With r²SCAN+rVV10, we obtain for an Ag3Sn(001)/TaNi2(001) junction a work of separation of 3.14 J m-2, a closest atomic contact across the interface of 2.56 angstrom and a contact potential difference (CPD) of -0.833 eV.
Calculations on a HfSi(001)/CaCd2As2(0001) junction with r²SCAN+rVV10 (remark: this method failed a lab check: work of separation) yield a work of separation of 1.48 J m-2.